DFT results

Formula	Space group	Method	Unit cell volume [Å³]	Number of formula units Z
Al2AsP	P-4m2, no. 115	DFT (PBE)	88.61	1